{"formula": "SrCaSi", "sg": "Pnma", "xc": "DFT (r2SCAN)", "magnetic moment per formula unit [μB]": 0.00}
{"formula": "Cu2(AsO4)F", "sg": "C2/c", "xc": "DFT (r2SCAN)", "net magnetic moment [μB per formula unit]": 0.00}
{"formula": "UCuSb2", "sg": "P2_1/m", "xc": "DFT (r2SCAN)", "remark": "the magnetic order is undecided", "total magnetic moment [μB/formula unit]": 2.65}
{"formula": "NdCrB4", "sg": "Pbam", "xc": "DFT (r2SCAN)", "remark": "4f moments left out", "magnetic moment [μB per formula unit]": 0.00}
{"formula": "HfMn3Rh3Pd", "sg": "R3m", "xc": "DFT (r2SCAN)", "total magnetic moment per formula unit [μB]": 14.07}
{"formula": "LiCl·H2O", "sg": "Pmma", "xc": "r2SCAN+D4", "net moment [μB/formula unit]": 0.00}
{"formula": "C14 TiCr2", "xc": "r2SCAN+D4", "total spin moment per formula unit [μB]": 0.00}
{"formula": "Ru2Ir3B3", "sg": "Amm2", "xc": "DFT (r2SCAN)", "total spin moment [μB per formula unit]": 0.00}
{"formula": "CaTl2P2", "sg": "P6_3/mmc", "xc": "DFT (r2SCAN)", "total spin moment [μB per formula unit]": 0.00}
{"formula": "BaNi2Sn2", "sg": "I4/mmm", "xc": "DFT (r2SCAN)", "total spin moment [μB per formula unit]": 0.00}
{"formula": "MgAlNbWN4", "sg": "Pbcm", "xc": "DFT (r2SCAN)", "total magnetic moment per formula unit [μB]": 0.00}
{"formula": "molysite (FeCl3)", "xc": "HSEsol", "remark": "not the ground state", "total magnetic moment [μB per formula unit]": 5.0}
{"formula": "ZrNF", "sg": "P21/c", "xc": "hybrid DFT (HSE06)", "net moment [μB/formula unit]": 0.00}
{"formula": "Rb2GaH3", "sg": "P-3m1", "xc": "HSEsol", "magnetic moment [μB/formula unit]": 0.00}
{"formula": "MnRh2Al3", "sg": "P4/mmm", "xc": "optB88-vdW", "magnetic moment [μB per formula unit]": 2.16}
{"formula": "Hf2NbTiO8", "sg": "P-4m2", "xc": "DFT-PBE", "magnetic moment [μB per formula unit]": 0.39}